{"compound": "MnS₄V", "space_group": "P2/m", "method": "r2SCAN+rVV10", "Drude plasma frequency [eV]": 1.87, "r.m.s. Fermi speed [×10⁵ m/s]": 3.16, "ρλ [×10⁻¹⁶ Ω m²]": 46.8, "lowest free-carrier plasma energy [eV]": 0.98, "ω_p,max [eV]": 2.31, "ρλ along the most favorable axis [×10⁻¹⁶ Ω m²]": 30.2}
{"compound": "CuNb₅", "space_group": "P4/mmm", "method": "DFT (PBEsol)", "C33 [GPa]": 270.6, "C44 [GPa]": 31.65, "ν_VRH": 0.390, "speed of sound (longitudinal, polycrystalline) [km/s]": 5.210, "transverse acoustic velocity v_T in polycrystalline form [km/s]": 2.211, "Debye characteristic temperature from elastic data [K]": 292.1}
{"compound": "K₃NaSe₈Sn₃", "space_group": "P4/nbm", "method": "r2SCAN meta-GGA", "formation enthalpy [eV per atom]": -0.92}
{"compound": "Fe₃P₂Ti₂", "space_group": "R3m", "method": "PET-OMat-S (machine-learned potential)", "formation enthalpy [eV per atom]": -0.70}
{"compound": "CdN₈Na₄U₃", "space_group": "R3̄m", "system": "antisite cadmium on the sodium sublattice, lattice site 3a (0 0 0), host decomposition products as atomic reservoirs", "method": "r2SCAN with HSE06 band edges", "defect formation energy E^f for a mid-gap Fermi level [eV]": 0.87}
{"compound": "Tb₂O₂S (terbium oxysulfide)", "space_group": "P3̄m1", "system": "conduction electrons", "method": "r2SCAN with spin–orbit coupling", "(S²σ/τ)_max at T = 300 K [×10¹⁰ W/(m K² s)]": 6.6, "(S²σ/τ)_max at T = 600 K [×10¹⁰ W/(m K² s)]": 18, "(S²σ/τ)_max at T = 900 K [×10¹⁰ W/(m K² s)]": 35}
{"compound": "Pd4Cu", "space_group": "I4/mmm", "method": "r2SCAN meta-GGA", "shear elastic modulus [GPa]": 51}
{"compound": "Au₂Ca₃Mg", "space_group": "Immm", "method": "r2SCAN meta-GGA", "σ_abs/V for a small spherical nanoparticle in water at λ = 400–700 nm [μm²/μm³]": 41, "σ_abs/V for a small spherical nanoparticle in water at λ = 700–1350 nm [μm²/μm³]": 5.7}
{"compound": "As₄GeNa₈", "space_group": "Fd3̄m", "system": "aluminum dopant on a germanium site, at the defect's most favorable μ limit", "method": "r2SCAN with HSE06 band edges", "remark": "further charges may be stable", "formation energy (charge +1, Fermi level at VBM) [eV]": 0.28, "formation energy (charge 0, Fermi level at VBM) [eV]": 0.15, "formation energy (charge -1, Fermi level at VBM) [eV]": 0.80}
{"compound": "O₃SZn₄", "space_group": "I4̄2m", "system": "(1 0 0) facet, film 7.2 angstroms in thickness", "method": "DFT (PBEsol)", "E_vac − E_CBM [eV]": 4.51}
{"compound": "BaCuFTe", "space_group": "P4/nmm", "system": "r²SCAN-relaxed geometry", "experiment": "band gap = 2.3 eV (298 K, bulk sample)", "method": "r2SCANh", "theoretical minimum vertical gap between the valence and conduction bands [eV]": 1.87}
{"compound": "ZnGeSe2", "space_group": "R3m", "method": "r2SCAN+rVV10", "formation enthalpy [eV per atom]": -0.43}